phonons alone in r²SCAN, at 300 K run on monoclinic Ni3RhSi4 (nickel rhodium silicide) (Pm) finished: electron MFP at 300 K from r²SCAN = 5.7 nm
phonons alone in r²SCAN, at 300 K run on monoclinic Sm2Dy3Ge4 (samarium dysprosium germanide) (P2_1/c) finished: electron MFP at 300 K from r²SCAN = 2.7 nm